formula  space group  system  theory  lattice thermal conductivity along the c axis at room temperature (BTE, r2SCAN+U) [W/mK]
CuBeCoO3  R3m  temperature: 300  r2SCAN+U  68.22